Simulation summary

Task: estimate the r2SCAN+rVV10 result for UC₅O₆N₂H₂ in C2/c.
Answer: volume of the unit cell 1526 Å³ and number of atoms in the cell 128

Task: estimate the MACE-MPA-0 (machine-learned potential) result for the titanium nitride Ti₂N in P-31m.
Answer: volume of the unit cell (Z = 3) 111.1 Å³

Task: estimate the HSE06 hybrid DFT result for ScInN2 in P3m1.
Answer: volume of the unit cell 118.2 Å³ and number of formula units Z 2

Q: What does r2SCAN meta-GGA give for ThOBr₂ in P2₁/m?
A: The volume of the unit cell (8 atoms) is 219.9 Å³.

Task: estimate the r2SCAN meta-GGA result for the Mn-Ni-Zn compound MnNi₄Zn₇ in P-1.
Answer: volume of the unit cell 148.8 Å³ and number of formula units Z 1

Q: What does HSE06 hybrid DFT give for the gold aluminum selenide AuAlSe₂ in P2/c?
A: The volume of the unit cell is 176.4 Å³ and the number of formula units Z is 2.

Q: What does HSE06 hybrid DFT give for the Hf-Pd-Ga compound HfPdGa₂ in P4/mmm?
A: The volume of the unit cell (4 atoms) is 66.32 Å³ and the volume per atom is 16.58 Å³.

Task: estimate the PBE+D3(BJ) result for the tungsten rhenium sulfide WReS₄ in P-6m2.
Answer: volume of the unit cell 102.7 Å³ and number of formula units Z 1